Simulation summary

[HSE06] Zn2MoO4(SeO3) (P21): calculated band gap = 5.38 eV
[r²SCAN] cubic HfMn₄Zn (No. 216): calculated band gap = 0.00 eV
[HSE06] cubic Co₇Mn (No. 225): calculated band gap = 0.00 eV
[HSEsol] orthorhombic CaCl₄I₂ (No. 74): calculated band gap = 2.28 eV
[HSE06] trigonal INiO₆Ra (No. 149): calculated band gap = 2.26 eV
[r²SCAN] tetragonal Al₂Co₂FeIrTi₂ (No. 115): calculated band gap = 0.00 eV
[r²SCAN] hexagonal Fe₉Ga₂Ge₃Te₈ (No. 187): calculated band gap = 0.00 eV
[HSE06] orthorhombic Ag₂HoTe₄Tm (No. 35) (remark: 4f levels left out): calculated band gap = 1.40 eV
[HSE06] orthorhombic CeN₄Th₂ (No. 55): calculated band gap = 1.88 eV
[HSE06] MgAg2SiOSe3 (Cm): calculated band gap = 1.00 eV
[GGA-PBEsol] tetragonal CuNiTi₄ (No. 123), at 8 GPa: calculated band gap = 0.00 eV
[r²SCAN] orthorhombic Ba₄InZn₃ (No. 25): calculated band gap = 0.00 eV
[HSE06] monoclinic scandium tantalate (ScTaO₄) (No. 4), +4.5% shear strain between [100] and [010]: calculated band gap = 4.67 eV
[r²SCAN] monoclinic Hf₇Mo₆Ti (No. 6): calculated band gap = 0.00 eV
[PBE0] monoclinic As₃Be₂Ge₂P (No. 5): calculated band gap = 1.98 eV
[r²SCAN] tetragonal Sb₂Zn (No. 98): calculated band gap = 0.00 eV
[HSE06] cubic BaKO₆PoSc (No. 216): calculated band gap = 2.65 eV
[HSE06] rhombohedral Sb₄SeTe₅ (No. 166) (remark: without spin-orbit coupling): calculated band gap = 0.38 eV
[HSE06] Cs3KCu2F9 (P-3m1): calculated band gap = 0.89 eV
[GGA-PBE] orthorhombic Cs₂Sb (No. 62) (remark: it relaxed far from the starting structure): calculated band gap = 0.18 eV
[r²SCAN] triclinic AuGaIn₂O₆ (No. 2): calculated band gap = 1.95 eV
[r²SCAN+rVV10] Rb4LuSbCl12 (P4/mmm): calculated band gap = 1.48 eV
[HSE06] hexagonal AlHf₄N₂Zn (No. 187), (112̄0) facet, 6.4 Å film: calculated band gap = 0.00 eV
[B3LYP] monoclinic Be₂LiNaSb₂ (No. 12): calculated band gap = 1.92 eV
[HSEsol] tetragonal AlCr (No. 129): calculated band gap = 0.00 eV
[HSE06] hexagonal AlPtZr (No. 189), -3% uniaxial strain along [1-100]: calculated band gap = 0.00 eV
[HSE06+D3] tetragonal InNaTe₄Zn₂ (No. 121): calculated band gap = 2.07 eV
[r²SCAN] MoPt4 (I4/m): calculated band gap = 0.00 eV
[HSE06] orthorhombic BiCu₂LaO₂Te₂ (No. 35): calculated band gap = 1.24 eV
[WC] Li2Ga2Se3S (C2): calculated band gap = 2.26 eV
[revM06] orthorhombic AlAs₃BGa (No. 44): calculated band gap = 2.80 eV
[HSE06] rhombohedral K₂Mo₃O₁₂Ti (No. 166): calculated band gap = 3.15 eV